a fit to the RPA's screening (on r2SCAN's bands) run on ZnIn2GeN4 [I-42m] finished: inverse screening length μ = 1.36 Å⁻¹
a fit to the RPA's screening (on r2SCAN's bands) run on Mg₂Ge₂O₄(O₂) [Pmma] finished: inverse screening length μ = 1.28 Å⁻¹